Formula; Symmetry; Theory; Result
ZnNi₃S₄; R-3m; r²SCAN+rVV10; unit cell volume (hexagonal axes, 24 atoms) 346.6 Å³
Fe3Pd4Ni; I4/mmm; rVV10; "cell volume V (16 atoms) 223.5 Å³; volume per atom 13.97 Å³"
MgTl2SnS4; I-42m; rev-vdW-DF2; unit cell volume (16 atoms) 401.8 Å³
molybdenum mononitride; P6₃/mmc; rev-vdW-DF2; volume of the conventional unit cell (8 atoms) 79.93 Å³
PdCu₃As; P2₁/m; r²SCAN; unit cell volume (Z = 2) 133.3 Å³
Cu₂In₂O₅; Pna2₁; r²SCAN; "unit cell volume 428.8 Å³; number of formula units Z 4; volume per atom 11.91 Å³"
Li₅AgAs₂; R3m; r²SCAN+rVV10; unit-cell volume (hexagonal axes, 24 atoms) 354.2 Å³
D019 Fe₃Sn; P6₃/mmc; r²SCAN; "cell volume V (Z = 2) 113.4 Å³; volume per atom 14.17 Å³"